- zinc-blende GaAs (space group F-43m), Si on Ga's site next to Sn on Ga's site: HSE06 binding energy (positive if they attract) (Si_Ga(+1) + Sn_Ga(+1) → Si_Ga–Sn_Ga(+2)) -0.27 eV
- monoclinic hafnia (space group P21/c, no. 14), Ba substitutional on Hf next to a H interstitial: PBE0 binding energy (positive if they attract) (Ba_Hf(-2) + H_i(+1) → Ba_Hf–H_i(-1)) 0.82 eV, binding energy (positive if they attract) (Ba_Hf(-2) + H_i(-1) → Ba_Hf–H_i(-3)) 0.24 eV
- α-aluminum oxide, Ga substitutional on Al next to a Zn substitutional on Al: r2SCAN (remark: some electrons of Ga_Al–Zn_Al(-3) may be the host's own; some electrons of Ga_Al(-2) may be the host's own) binding energy (positive if they attract) (Ga_Al(-2) + Zn_Al(-1) → Ga_Al–Zn_Al(-3)) -0.72 eV
- 4H-silicon carbide (space group P63mc, no. 186), silicon divacancy: HSE06 (remark: v_Si–v_Si(0) can rearrange into a lower defect; v_Si can rearrange into a lower defect) binding energy (positive if they attract) (Fermi level at the valence band's top) 0.51 eV, binding energy (positive if they attract) (Fermi level at mid-gap) -0.04 eV, binding energy (positive if they attract) (between neutral defects) 0.51 eV
- beta-silicon nitride, Mg substitutional on Si next to an O interstitial: r2SCAN (remark: the host may rearrange around Mg_Si–O_i(-4); Mg_Si–O_i(-4) may not be converged; Mg_Si–O_i can rearrange into a lower defect; the host may rearrange around O_i(-2)) binding energy (positive if they attract) (Mg_Si(-2) + O_i(-2) → Mg_Si–O_i(-4)) -1.28 eV
- cubic calcium fluoride (space group Fm-3m, no. 225), Na substitutional on Ca next to an Y substitutional on Ca: r2SCAN (remark: the host may rearrange around Na_Ca–Y_Ca(-2); the host may rearrange around Y_Ca(-1)) binding energy (positive if they attract) (Na_Ca(-1) + Y_Ca(-1) → Na_Ca–Y_Ca(-2)) -0.29 eV
- diamond (carbon), Be at a substitutional site next to a native C interstitial: HSE06 (remark: Be_C–C_i(0) has rearranged away from the named sites) binding energy (positive if they attract) (Be_C(-1) + C_i(+1) → Be_C–C_i(0)) 6.22 eV
- beta-gallium(III) oxide (space group C2/m, no. 12), C substitutional on O next to a Ca substitutional on Ga: r2SCAN binding energy (positive if they attract) (C_O(+1) + Ca_Ga(-1) → C_O–Ca_Ga(0)) 0.74 eV, binding energy (positive if they attract) (C_O(-1) + Ca_Ga(-1) → C_O–Ca_Ga(-2)) -1.04 eV
- monoclinic zirconium dioxide, Cl substitutional on O next to a vacant Zr site: HSE06 (remark: Cl_O–v_Zr can rearrange into a lower defect; v_Zr can rearrange into a lower defect) binding energy (positive if they attract) (Cl_O(+1) + v_Zr(-4) → Cl_O–v_Zr(-3)) 3.13 eV
- bixbyite indium(III) oxide (space group Ia-3, no. 206), C substitutional on O next to a vacant O site: r2SCAN (remark: C_O–v_O(+6) may not be converged; the host may rearrange around C_O(+4)) binding energy (positive if they attract) (C_O(+4) + v_O(+2) → C_O–v_O(+6)) -1.74 eV
- monoclinic IGZO (space group P2/m, no. 10), Ga-on-Zn antisite next to a Zn-on-Ga antisite, ordered arrangement of the alloy atoms: HSE06 binding energy (positive if they attract) (Fermi level at the valence band's top) 0.05 eV, binding energy (positive if they attract) (Fermi level at mid-gap) 0.52 eV, binding energy (positive if they attract) (Fermi level at the conduction band's bottom) 0.52 eV, binding energy (positive if they attract) (between neutral defects) 2.89 eV
- α-quartz germania (space group P3121, no. 152), N substitutional on O next to a N substitutional on O: PBE0 (remark: the host may rearrange around N_O–N_O(+2)) binding energy (positive if they attract) (N_O(+1) + N_O(+1) → N_O–N_O(+2)) 3.14 eV